According to r2SCAN with HSE06 band edges, substitutional F on the Se site (F(Se)) in Ta₂Pd₃Se₈ (Pbam) (4h site at (0.07, 0.38, 0.5), under the most favorable growth conditions for the defect) has a formation energy in the +1 charge state with the Fermi level at the valence band maximum of 0.89 eV and a formation energy in the -1 charge state with the Fermi level at the valence band maximum of 2.60 eV.
According to r2SCAN+rVV10 with HSE06 band edges, F on Se's site in InGeSe (R-3m) (in the growth that favours it most) has a formation energy in the +1 charge state with the Fermi level at the valence band maximum of 0.64 eV and a formation energy in the -1 charge state with the Fermi level at the valence band maximum of 1.76 eV.
At the r2SCAN with HSE06 band edges level, Ti vacancy in TiSn7O16 (Immm) (in the growth that favours it most) shows a formation energy in the +3 charge state with the Fermi level at the valence band maximum of 6.83 eV, a formation energy in the +1 charge state with the Fermi level at the valence band maximum of 7.27 eV, a formation energy in the 0 charge state with the Fermi level at the valence band maximum of 8.59 eV, a formation energy in the -1 charge state with the Fermi level at the valence band maximum of 10.48 eV and a formation energy in the -3 charge state with the Fermi level at the valence band maximum of 14.17 eV.
At the r2SCAN with HSE06 band edges level, interstitial Ag in Ag2PO3F (C2/c) (in the growth that favours it most) (remark: further charges may be stable) shows a formation energy in the -1 charge state with the Fermi level at the valence band maximum of 3.74 eV.
According to r2SCAN with HSE06 band edges, O on S's site in MgS (R3m) (site 3a at 0 0 0.53, in the growth that favours it most) has a formation energy in the 0 charge state with the Fermi level at the valence band maximum of 1.06 eV and a formation energy in the -1 charge state with the Fermi level at the valence band maximum of 5.99 eV.
At the r2SCAN+rVV10 with HSE06 band edges level, substitutional N on the Te site (N(Te)) in Ag₂SnTe₂S (Cmc2₁) (defect formation energy minimized over growth conditions) shows a formation energy in the +1 charge state with the Fermi level at the valence band maximum of 4.27 eV, a formation energy in the 0 charge state with the Fermi level at the valence band maximum of 3.70 eV and a formation energy in the -1 charge state with the Fermi level at the valence band maximum of 3.98 eV.
At the r2SCAN+rVV10 with HSE06 band edges level, a vacant Sb site (Va(Sb)) in aluminium antimonide (defect formation energy minimized over growth conditions) (remark: further charges may be stable) shows a formation energy in the +1 charge state with the Fermi level at the valence band maximum of 2.79 eV, a formation energy in the 0 charge state with the Fermi level at the valence band maximum of 3.48 eV, a formation energy in the -1 charge state with the Fermi level at the valence band maximum of 4.29 eV, a formation energy in the -2 charge state with the Fermi level at the valence band maximum of 5.29 eV and a formation energy in the -3 charge state with the Fermi level at the valence band maximum of 6.32 eV.
According to r2SCAN with HSE06 band edges, substitutional N on the O site (N(O)) in lithium triniobate (Cmcm) (4c site (0, 0.79, 0.25), most favorable growth conditions for this defect) has a formation energy in the +1 charge state with the Fermi level at the valence band maximum of 2.13 eV, a formation energy in the 0 charge state with the Fermi level at the valence band maximum of 3.21 eV and a formation energy in the -1 charge state with the Fermi level at the valence band maximum of 4.78 eV.
According to r2SCAN with HSE06 band edges, a Cu antisite on the As site (Cu(As)) in luzonite (Cu₃AsS₄) (defect formation energy minimized over growth conditions) has a formation energy in the -2 charge state with the Fermi level at the valence band maximum of 1.55 eV.
At the r2SCAN+rVV10 with HSE06 band edges level, a vacant Ga site (Va(Ga)) in AgGaSiSe₄ (I-4) (defect formation energy minimized over growth conditions) (remark: further charges may be stable) shows a formation energy in the -3 charge state with the Fermi level at the valence band maximum of 5.61 eV.
According to r2SCAN with HSE06 band edges, substitutional Cl on the S site (Cl(S)) in arsenopyrite-type FeSbS (defect formation energy minimized over growth conditions) has a formation energy in the +1 charge state with the Fermi level at the valence band maximum of 0.91 eV, a formation energy in the 0 charge state with the Fermi level at the valence band maximum of 1.56 eV and a formation energy in the -1 charge state with the Fermi level at the valence band maximum of 2.85 eV.
At the r2SCAN with HSE06 band edges level, substitutional P on the Si site (P(Si)) in SrAg₂SiS₄ (I222) (defect formation energy minimized over growth conditions) (remark: further charges may be stable) shows a formation energy in the +1 charge state with the Fermi level at the valence band maximum of 0.54 eV and a formation energy in the -1 charge state with the Fermi level at the valence band maximum of 2.41 eV.
At the r2SCAN+rVV10 with HSE06 band edges level, substitutional Br on the S site (Br(S)) in arsenic(II) sulfide (Pbcn) (Wyckoff position 8d at (0.13, 0.12, 0.45), chemical potential limit that minimizes the defect formation energy) shows a formation energy in the +1 charge state with the Fermi level at the valence band maximum of 0.52 eV, a formation energy in the 0 charge state with the Fermi level at the valence band maximum of 1.44 eV and a formation energy in the -1 charge state with the Fermi level at the valence band maximum of 2.64 eV.
At the r2SCAN with HSE06 band edges level, substitutional Mg on the Al site (Mg(Al)) in BaAl₄O₇ (Pmn2₁) (Wyckoff site 4b, x = 0.25, y = 0.18, z = 0.47, growth conditions minimizing the defect formation energy) shows a formation energy in the +1 charge state with the Fermi level at the valence band maximum of 1.55 eV, a formation energy in the 0 charge state with the Fermi level at the valence band maximum of 2.50 eV and a formation energy in the -1 charge state with the Fermi level at the valence band maximum of 3.79 eV.
At the r2SCAN with HSE06 band edges level, substitutional P on the S site (P(S)) in pyrite-type CdS₂ (defect formation energy minimized over growth conditions) (remark: further charges may be stable) shows a formation energy in the -1 charge state with the Fermi level at the valence band maximum of 2.79 eV.
At the r2SCAN with HSE06 band edges level, substitutional Fe on the Y site (Fe(Y)) in pyrochlore yttrium digermanate (Fd-3m) (defect formation energy minimized over growth conditions) shows a formation energy in the -1 charge state with the Fermi level at the valence band maximum of 3.80 eV and a formation energy in the -2 charge state with the Fermi level at the valence band maximum of 9.23 eV.
According to r2SCAN with HSE06 band edges, a Ga antisite on the vanadium site (Ga(V)) in gallium orthovanadate (Cmcm) (defect formation energy minimized over growth conditions) has a formation energy in the +1 charge state with the Fermi level at the valence band maximum of 1.27 eV, a formation energy in the -1 charge state with the Fermi level at the valence band maximum of 5.79 eV and a formation energy in the -2 charge state with the Fermi level at the valence band maximum of 8.25 eV.
At the r2SCAN+rVV10 with HSE06 band edges level, interstitial Cl (Clᵢ) in matlockite-type bismuth(III) oxychloride (defect formation energy minimized over growth conditions) shows a formation energy in the +1 charge state with the Fermi level at the valence band maximum of 1.86 eV, a formation energy in the 0 charge state with the Fermi level at the valence band maximum of 4.01 eV and a formation energy in the -1 charge state with the Fermi level at the valence band maximum of 5.63 eV.
According to r2SCAN with HSE06 band edges, a vacant N site (Va(N)) in CaGeN₂ (I-42d) (equilibrated with the crystal's decomposition phases) (remark: The perfect crystal gains by a distortion that a defect or a carrier set off in another calculation, so it is probably unstable at 0 K, and these numbers are for the undistorted form) has a formation energy in the -3 charge state with the Fermi level at the valence band maximum of 13.20 eV.
At the r2SCAN with HSE06 band edges level, Er on C's site in 4H-SiC (site 2a at 0 0 0.19, in the growth that favours it most) (remark: further charges may be stable) shows a formation energy in the +3 charge state with the Fermi level at the valence band maximum of 5.88 eV, a formation energy in the +2 charge state with the Fermi level at the valence band maximum of 7.14 eV, a formation energy in the +1 charge state with the Fermi level at the valence band maximum of 9.22 eV, a formation energy in the 0 charge state with the Fermi level at the valence band maximum of 11.89 eV and a formation energy in the -1 charge state with the Fermi level at the valence band maximum of 14.47 eV.
At the r2SCAN+rVV10 with HSE06 band edges level, substitutional Zn on the In site (Zn(In)) in AgMg₂InSe₄ (Cm) (defect formation energy minimized over growth conditions) (remark: further charges may be stable) shows a formation energy in the 0 charge state with the Fermi level at the valence band maximum of 0.55 eV and a formation energy in the -1 charge state with the Fermi level at the valence band maximum of 0.97 eV.
At the r2SCAN with HSE06 band edges level, interstitial Ta (Taᵢ) in M'-lutetium orthotantalate (P2/c) (defect formation energy minimized over growth conditions) shows a formation energy in the -1 charge state with the Fermi level at the valence band maximum of 9.68 eV.
At the r2SCAN with HSE06 band edges level, substitutional C on the As site (C(As)) in chalcopyrite BeGeAs₂ (defect formation energy minimized over growth conditions) shows a formation energy in the 0 charge state with the Fermi level at the valence band maximum of 2.51 eV and a formation energy in the -1 charge state with the Fermi level at the valence band maximum of 2.55 eV.
At the r2SCAN+rVV10 with HSE06 band edges level, Al on Sn's site in SnS2 (R-3m) (site 6c at 0 0 0.44, in the growth that favours it most) shows a formation energy in the +1 charge state with the Fermi level at the valence band maximum of 0.92 eV, a formation energy in the 0 charge state with the Fermi level at the valence band maximum of 1.27 eV and a formation energy in the -1 charge state with the Fermi level at the valence band maximum of 1.96 eV.
At the r2SCAN with HSE06 band edges level, dysprosium incorporated on the tin sublattice in thoreaulite (O6SnTa2) (under the most favorable growth conditions for the defect) (remark: further charges may be stable) shows a formation energy in the +1 charge state with the Fermi level at the valence band maximum of -0.49 eV.
According to r2SCAN with HSE06 band edges, substitutional Ca on the Y site (Ca(Y)) in B-type yttrium sesquioxide (Wyckoff position 4i (0.19, 0, 0.14), at the chemical potential limit that most favours the defect) has a formation energy in the 0 charge state with the Fermi level at the valence band maximum of 1.65 eV and a formation energy in the -1 charge state with the Fermi level at the valence band maximum of 2.48 eV.
According to r2SCAN with HSE06 band edges, a Sb antisite on the Pd site (Sb(Pd)) in LaPdSbO₆ (P312) (equilibrated with the crystal's decomposition phases) (remark: further charges may be stable) has a formation energy in the +1 charge state with the Fermi level at the valence band maximum of -2.54 eV.
According to r2SCAN with HSE06 band edges, Si on S's site in Ag10Si3S11 (P-1) (site 2i at 0.28 0.16 0.61, in the growth that favours it most) has a formation energy in the -2 charge state with the Fermi level at the valence band maximum of 6.11 eV.